First-principles data

compound  symmetry  case  theory  remark  result
GaPSe2S2  P1  at 300 K  r2SCAN+rVV10  -  phonon frequency below which 50% of the heat is carried for a grain size of 100 nm 50 cm-1; phonon frequency below which 90% of the heat is carried for a grain size of 100 nm 101 cm-1
Li6UO6  R-3m  -  r2SCAN shifted to the HSE06 gap  -  ordinary-ray index of refraction at a wavelength of 589 nm 1.82; c-axis refractive index at 589 nm 1.75
Nb2RhIr9  #123  -  r²SCAN  -  D(EF) with spin-orbit interaction 0.66 per eV per atom; spin-orbit-corrected cohesive energy E_coh 6.71 eV atom⁻¹
FeNiF6  #148  -  LDA  doubtful: it includes the strain energy of another functional's geometry  heat of formation -2.07 eV atom⁻¹
Li4Sr3As2P2  #71  -  r²SCAN  -  me* 0.56 m_0
LaSb (100) covered by NbIr (101)  -  -  r2SCAN+rVV10  -  work per unit area to separate the interface into two free surfaces 2.33 J m-2; closest atomic contact across the interface 2.80 Å; Φ(NbIr) − Φ(LaSb) 0.392 eV
Pd6CuAg  #123  -  r²SCAN  -  average Bader volume of Pd 15.4 Å^3; average Bader volume of Cu 11.2 Å^3; average Bader volume of Ag 14.8 Å^3
trigonal Si3N4 (10-10) covered by MoN (10-11)  -  -  r2SCAN+rVV10  -  closest atomic contact across the interface 1.72 Å; interface dipole Δ -1.06 eV
Co3F10  #1  -  r2SCAN+U  the magnetic order is undecided  net magnetization 0.08 Bohr magnetons per atom
Mg2Zr2AgPdIn2  #115  -  SevenNet-l3i5 (machine-learned potential)  -  lowest Γ-point phonon frequency excluding acoustic modes (imaginary reported as negative) -33.88 cm-1
Ca2Pd3Au4  #69  -  r²SCAN  -  EFG Vzz (Ca) 1.38 ×10²¹ V/m²; EFG asymmetry parameter η at the Ca site 0.42; absolute value of eQV_zz/h at the calcium nucleus 1.37 MHz; highest NQR transition frequency for Ca 0.287 MHz
Ta5NbIn2  I4/mmm  -  HSE06  -  average DOS within approximately ±0.4 eV of the Fermi level 0.418 states/eV per atom; mixing energy relative to Ta3In and Nb3In in the P4/mmm structure 0.570 meV per atom